DFT results

When Sc2LaS4 [Cmcm] is calculated with DFT-r2SCAN, the ρ × λ (worst axis) is 80.1 ×10⁻¹⁶ Ω m².
We ran DFT-r2SCAN on Pt5Co3 [Cmmm] and found that its ρ × λ (worst axis) is 12.2 ×10⁻¹⁶ Ω m² and its transport spin polarization is 45 %.
We ran DFT-r2SCAN on Zn3CuMg [Cmcm] and found that its ρ × λ (worst axis) is 16.8 ×10⁻¹⁶ Ω m².
We ran DFT-r2SCAN on Ga7AuLa2 [P4mm] and found that its ρ × λ (worst axis) is 41.3 ×10⁻¹⁶ Ω m².
When AuPdW [P4/nmm] is calculated with DFT-r2SCAN, the ρ × λ (worst axis) is 25.7 ×10⁻¹⁶ Ω m².
We ran DFT-r2SCAN on CrAlB4 [Immm] and found that its ρ × λ (worst axis) is 54.0 ×10⁻¹⁶ Ω m².
When NiCo [P-3m1] is calculated with DFT-r2SCAN, the ρ × λ (worst axis) is 10.4 ×10⁻¹⁶ Ω m² and the transport spin polarization is 55 %.
We ran DFT-r2SCAN on OsPtRbO6 [Imma] and found that its ρ × λ (worst axis) is 53.1 ×10⁻¹⁶ Ω m² and its transport spin polarization is -21 %.
When Zn5Rh6Ti [Cmmm] is calculated with DFT-r2SCAN, the ρ × λ (worst axis) is 15.6 ×10⁻¹⁶ Ω m².
We ran DFT-r2SCAN on BaRhAl9 [P63/mmc] and found that its ρ × λ (worst axis) is 21.9 ×10⁻¹⁶ Ω m².
We ran r²SCAN+rVV10 on TiPd2Te3 [P2_1/m] and found that its ρ × λ (worst axis) is 57.4 ×10⁻¹⁶ Ω m².
When Cu2Se [C2/m] is calculated with r²SCAN+rVV10, the ρ × λ (worst axis) is 129 ×10⁻¹⁶ Ω m².